Simulation summary

We ran r²SCAN+U on FeAlO3 [Pnma, #62] and found that its energy of formation is -2.48 eV/atom.
We ran r²SCAN on V6RhIr [Pm-3] and found that its energy of formation is -0.46 eV/atom.
We ran r²SCAN+rVV10 on C14H13NO4S [P-1, #2] and found that its energy of formation is -0.26 eV/atom.
When CsPbAs [R3m, #160] is calculated with r²SCAN+rVV10, the energy of formation is -0.48 eV/atom.
When ordered Si0.75Sn0.25 [Pm-3m, #221] is calculated with RPA@r²SCAN, the energy of formation is 0.75 eV/atom.
We ran SCAN on LaSc3O6 [Imm2, #44] (remark: doubtful: it includes the strain energy of another functional's geometry) and found that its energy of formation is -3.82 eV/atom.
When CoCu3Al3 [R3m, #160] is calculated with PET-OMat-S (machine-learned potential), the energy of formation is -0.14 eV/atom.
We ran r²SCAN+rVV10 on Ac2PbAt2 [R-3m, #166] and found that its energy of formation is -1.22 eV/atom.
When BaPdSn3 [I4mm, #107] is calculated with r²SCAN, the energy of formation is -0.67 eV/atom.
When CoPd5Si2 [Pmc21, #26] is calculated with r²SCAN, the energy of formation is -0.47 eV/atom.
We ran HSE06 on Sn6Ge5Pb [P3m1, #156] (remark: doubtful: it includes the strain energy of another functional's geometry) and found that its energy of formation is 0.16 eV/atom.
We ran revTPSS on trippkeite (copper(II) metaarsenite) and found that its energy of formation is -0.97 eV/atom.
We ran PET-MAD-S 1.6 (machine-learned potential) on LaCN2Cl [P21/m, #11] and found that its energy of formation is -1.51 eV/atom.
When Ag3BiS4 [I-42m, #121] is calculated with LDA, the energy of formation is -0.10 eV/atom.
When FeRuSb4 [P2/m, #10] is calculated with r²SCAN, the energy of formation is -0.10 eV/atom.
When ordered AgCl0.75Br0.25 [Pm-3m, #221] is calculated with AM05, the energy of formation is -0.31 eV/atom.
When Li2CuF6 [Pnnm, #58] is calculated with r²SCAN, the energy of formation is -2.16 eV/atom.
When ordered Y5Ge1.5Si1.5 [P-62m, #189] is calculated with r²SCAN, the energy of formation is -0.86 eV/atom.
We ran r²SCAN on Ba3Sr3AgZn2 [P-62m, #189] and found that its energy of formation is -0.09 eV/atom.
We ran PBEsol on MgGe [P4/mmm, #123] and found that its energy of formation is -0.12 eV/atom.
We ran r²SCAN on Ga2Al2P3Bi [P3m1, #156] and found that its energy of formation is -0.39 eV/atom.
We ran r²SCAN+U on CsPuI6 [P-1, #2] and found that its energy of formation is -1.08 eV/atom.
When FePdPtTiO6 [Cccm, #66] is calculated with r²SCAN+U, the energy of formation is -1.60 eV/atom.
When SrFe2In3 [Cmcm, #63] is calculated with r²SCAN, the energy of formation is -0.08 eV/atom.